| crystal | space group | system | theory | MLIP-based SCPH volume V at T = 300 K [Å3/atom] |
|---|---|---|---|---|
| AgBiF4 | P4/mmm | temperature: 300 | PET-OMAD, anharmonic (SCPH), at 300 K (on a structure that the potential relaxed and DFT didn't) | 15.42 |